Simulation summary

PET-OMat-S (machine-learned potential) run on Au4AgSn3 (Pmm2, orthorhombic), uniaxial strain ∥ [001]: +2% finished: strain energy = 0.634 meV atom⁻¹, uniaxial stress (tension positive) = 0.414 GPa
HSEsol run on In2GaTe2Se (P-3m1, trigonal), biaxially strained by +3% in the (11-20) plane finished: strain energy = 12.03 meV atom⁻¹, average in-plane stress (tensile positive) = 2.486 GPa
r²SCAN run on ScAg3As2O8 (C2/m, monoclinic), +3% uniaxial deformation along [010], cell otherwise fixed finished: strain energy = 5.664 meV atom⁻¹, uniaxial stress (tension positive) = 4.420 GPa
AM05 run on cubic perovskite CsCaBr3 (Pm-3m), +1% uniaxial strain along [001] finished: strain energy = 0.425 meV atom⁻¹, uniaxial stress (tension positive) = 0.379 GPa
PBEsol run on ZnSiPSb (Cc, monoclinic), biaxially strained by -0.75% in the (001) plane finished: strain energy = 0.861 meV atom⁻¹, average in-plane stress (tensile positive) = -0.828 GPa
SevenNet-0 (machine-learned potential) run on CeScSi (I4/mmm, tetragonal), biaxially strained by -2% in the (001) plane finished: strain energy = 6.392 meV atom⁻¹, average in-plane stress (tensile positive) = -2.184 GPa
SevenNet-l3i5 (machine-learned potential) run on L21 NbFe2Al, biaxially strained by +1% in the (110) plane finished: strain energy = 2.506 meV atom⁻¹, average in-plane stress (tensile positive) = 3.023 GPa
PBEsol run on ScBi2SbS6 (P1), -1.2% uniaxial strain along [001] finished: strain energy = 0.516 meV atom⁻¹, uniaxial stress (tension positive) = -0.534 GPa
r²SCAN+rVV10 run on calcium ferrite-type strontium indate, +2.4% uniaxial deformation along [001], cell otherwise fixed finished: strain energy = 5.708 meV atom⁻¹, uniaxial stress (tension positive) = 5.708 GPa
PBEsol run on MgCuZn2Se4 (I-42m, tetragonal), uniaxial strain ∥ [100]: -2% finished: strain energy = 0.631 meV atom⁻¹, uniaxial stress (tension positive) = -0.370 GPa
rVV10 run on Sb2S2Se (R-3m, rhombohedral), biaxially strained by -1.5% in the (0001) plane (remark: doubtful) finished: strain energy = 3.552 meV atom⁻¹
HSE06 run on Ag2Au (I4/mmm, tetragonal), biaxially strained by +3% in the (001) plane (remark: doubtful) finished: strain energy = 10.33 meV atom⁻¹